First-principles data

AlZnScO4 (R3m) / MACE-MPA-0 (machine-learned potential) / unit-cell volume (hexagonal axes, 21 atoms) 243.9 Å³
Ni6Nb7 (R-3m) / GGA-PBEsol / unit-cell volume (hexagonal axes, Z = 3) 548.0 Å³
CrB-type MoB / r²SCAN / unit-cell volume 82.64 Å³ / number of atoms in the cell 8
CrP3O9 (Cc) / r²SCAN+U+rVV10 / unit-cell volume (Z = 4) 620.4 Å³ / volume per atom 11.93 Å³
ZrCuSiAs (P4/nmm) / SevenNet-l3i5 (machine-learned potential) / unit-cell volume 130.9 Å³ / number of atoms in the cell 8 / volume per atom 16.36 Å³
CsBaBr3 (Pnma) / LDA / unit-cell volume (Z = 4) 811.9 Å³ / volume per atom 40.59 Å³
Hf2SnSiO8 (Cmmm) / SG4 / unit-cell volume 266.8 Å³ / number of formula units Z 2
Ga2AuPSe2 (I-4m2) / PET-OMAD-S (machine-learned potential) / unit-cell volume 273.2 Å³ / number of atoms in the cell 12
Cu3Co (Pm-3m) / MACE-MPA-0 (machine-learned potential) / unit-cell volume 46.86 Å³ / number of formula units Z 1 / volume per atom 11.72 Å³
Ba2HgO2Br2 (C2/m) / MACE-MPA-0+D3(BJ) (machine-learned potential) / unit-cell volume 371.6 Å³ / number of atoms in the cell 14
Sc2TiN3 (I4/mmm) / r²SCAN / unit-cell volume (Z = 2) 127.9 Å³
CClN (R3m) / r²SCAN+D4 / unit-cell volume (hexagonal axes, Z = 3) 173.8 Å³ / volume per atom 19.32 Å³